{"formula": "Sc2InS", "sg": "P63/mmc", "xc": "r²SCAN+rVV10", "contribution of {0001} to the surface area of the equilibrium crystal shape (ECS) [%]": 3.5}